First-principles data

Calculations on Na4ClF3 in Pm-3m, no. 221 with WC (remark: doubtful: it includes the strain energy of another functional's geometry) yield an alloy formation enthalpy from the Fm-3m parent compounds NaCl and NaF of 117.1 meV/atom.